DFT results

Task: estimate the GGA-PBE result for Li2SiO3 (space group Cmc21).
Answer: conventional cell volume (24 atoms) 242.9 Å³ and volume per atom 10.12 Å³

Q: What does B3LYP give for Hg1 S8 Sb4 (space group C2/c) (remark: it relaxed far from the starting structure)?
A: The cell volume is 3459 Å³ and the number of atoms in the cell is 104.

Q: What does LDA give for AuAg (space group P4/nmm)?
A: The unit-cell volume is 65.93 Å³, the number of formula units Z is 2 and the volume per atom is 16.48 Å³.

Task: estimate the optB88-vdW result for TaGa3 (space group I4/mmm).
Answer: unit cell volume 130.5 Å³ and number of atoms in the cell 8

Task: estimate the r²SCAN result for Li2MgTeSe4 (space group Imma).
Answer: volume of the conventional unit cell 690.9 Å³ and number of formula units Z 4

Task: estimate the r2SCAN+rVV10 result for Co1 Ge1 La1 (space group P4/nmm).
Answer: cell volume V 123.4 Å³ and number of formula units Z 2

Task: estimate the PET-MAD-S 1.6 (machine-learned potential) result for indium(III) antimonide-I.
Answer: volume of the conventional unit cell 279.8 Å³ and number of formula units Z 4

Q: What does optPBE-vdW give for Zr2TiS3H3Cl3 (space group Cm)?
A: The volume of the unit cell (24 atoms) is 404.1 Å³.

Q: What does r²SCAN give for Al1 N2 Ti1 (space group P4/mmm)?
A: The unit-cell volume (Z = 1) is 36.04 Å³.

Task: estimate the r2SCAN+rVV10 result for In3 Pd2 Rh1 (space group P3̄m1).
Answer: unit cell volume (6 atoms) 101.3 Å³

Task: estimate the EAM (force field) result for Mo1 Ta1 Ti1 W1 (space group Cmm2).
Answer: unit-cell volume (Z = 2) 133.5 Å³

Q: What does r²SCAN give for Ac3AlN (space group Pm-3m)?
A: The cell volume (Z = 1) is 150.7 Å³.

Q: What does rev-vdW-DF2 give for As1 B1 Ga1 N1 (space group P6̄m2)?
A: The volume of the conventional unit cell is 65.02 Å³ and the number of atoms in the cell is 4.

Q: What does GGA-PBEsol give for Bi1 Te1 Th1 (space group I4/mmm)?
A: The unit cell volume (12 atoms) is 360.8 Å³.

Task: estimate the GGA-PBE result for Fe1 Ga1 Rh2 (space group Fm3̄m).
Answer: conventional cell volume (Z = 4) 219.7 Å³ and volume per atom 13.73 Å³

Task: estimate the HSE result for Ca1 Cu1 La1 (space group Cmcm).
Answer: unit cell volume 379.3 Å³ and number of atoms in the cell 12

Q: What does HSE give for In4 S3 (space group R3̄m)?
A: The cell volume V (hexagonal axes) is 508.3 Å³ and the number of formula units Z is 3.

Q: What does SevenNet-l3i5 (machine-learned potential) give for Ga1 N1 O1 Zn1 (space group Pca2₁)?
A: The cell volume V is 193.6 Å³, the number of atoms in the cell is 16 and the volume per atom is 12.10 Å³.

Task: estimate the optB86b-vdW result for Se5 Zr1 (space group Cmcm).
Answer: unit cell volume 628.1 Å³ and number of atoms in the cell 24

Q: What does HSE12s+SOC give for Ca3 P4 Zn2 (space group C2/m)?
A: The unit cell volume (Z = 2) is 370.1 Å³.

Task: estimate the GGA-PBEsol result for Cr1 Pd5 Te1 (space group P4/mmm).
Answer: cell volume (Z = 1) 114.5 Å³

Q: What does MACE-MPA-0 (machine-learned potential) give for D019 Mg₃Sn?
A: The unit-cell volume is 182.2 Å³ and the number of atoms in the cell is 8.

Q: What does r²SCAN give for lead sesquioxide (Pb₂O₃) (space group R3̄c)?
A: The volume of the unit cell (hexagonal axes) is 451.2 Å³ and the number of atoms in the cell is 30.

Q: What does HSE give for dibarium silicide (Ba₂Si) (space group Pnma)?
A: The unit cell volume is 463.3 Å³ and the number of atoms in the cell is 12.

Task: estimate the r²SCAN result for H4 Pt1 Sr1 (space group Immm).
Answer: unit cell volume 147.9 Å³, number of formula units Z 2 and volume per atom 12.33 Å³

Q: What does GGA-PBEsol give for Cr2 O8 Sr3 (space group C2)?
A: The volume of the conventional unit cell is 352.4 Å³ and the number of formula units Z is 2.

Task: estimate the GGA-PBEsol result for HfZr2VN4 (space group Cm).
Answer: cell volume 174.6 Å³ and number of formula units Z 2

Q: What does HISS give for Au2 Mg3 Pt1 (space group P4/mmm)?
A: The volume of the unit cell is 101.5 Å³ and the number of formula units Z is 1.

Task: estimate the GGA-PBEsol result for RbNiSbF6 (space group P3).
Answer: unit cell volume (Z = 1) 156.2 Å³ and volume per atom 17.36 Å³

Task: estimate the HSE result for orthorhombic Ba2TiO4 (space group Pnma).
Answer: volume of the unit cell (Z = 4) 497.0 Å³

Task: estimate the r2SCAN+rVV10 result for MgW2CoP4 (space group P-6m2).
Answer: volume of the conventional unit cell 232.2 Å³ and number of atoms in the cell 16

Q: What does r2SCAN+rVV10 give for PbLa2S4 (space group I-42d)?
A: The unit cell volume is 675.4 Å³, the number of formula units Z is 4 and the volume per atom is 24.12 Å³.